Computed values

r2SCAN+U run on uranium vanadium oxide UVO₅ (Pbcm, orthorhombic), 600 K finished: frequency below which phonons contribute 50% of κL in 100 nm grains = 80 cm^-1, frequency below which phonons contribute 90% of κL in 100 nm grains = 361 cm^-1
r2SCAN+rVV10 run on silver scandium telluride AgScTe₂ (P4̄2₁m, tetragonal), 300 K finished: frequency below which phonons contribute 50% of κL in 100 nm grains = 40 cm^-1, frequency below which phonons contribute 90% of κL in 100 nm grains = 164 cm^-1
r²SCAN run on berlinite (aluminum phosphate), 300 K finished: frequency below which phonons contribute 50% of κL in 100 nm grains = 87 cm^-1, frequency below which phonons contribute 90% of κL in 100 nm grains = 357 cm^-1
r2SCAN+rVV10 run on mercury zinc telluride HgZn₂Te₃ (Cc, monoclinic), 300 K finished: frequency below which phonons contribute 50% of κL in 100 nm grains = 39 cm^-1, frequency below which phonons contribute 90% of κL in 100 nm grains = 86 cm^-1
r²SCAN run on Rh2Al9 (P21/c), at 600 K finished: frequency below which phonons contribute 50% of κL in 100 nm grains = 66 cm^-1, frequency below which phonons contribute 90% of κL in 100 nm grains = 166 cm^-1
r²SCAN run on Nd2Zr2O7 (Fd-3m), at 300 K finished: frequency below which phonons contribute 50% of κL in 100 nm grains = 59 cm^-1, frequency below which phonons contribute 90% of κL in 100 nm grains = 278 cm^-1
r2SCAN+U run on nickel palladium vanadium oxide NiPdV₂O₈ (P3̄m1, trigonal), 600 K finished: frequency below which phonons contribute 50% of κL in 100 nm grains = 92 cm^-1, frequency below which phonons contribute 90% of κL in 100 nm grains = 310 cm^-1
r2SCAN+rVV10 run on barium strontium sulfide Ba₅SrS₆ (C2/m, monoclinic), 300 K finished: frequency below which phonons contribute 50% of κL in 100 nm grains = 53 cm^-1, frequency below which phonons contribute 90% of κL in 100 nm grains = 112 cm^-1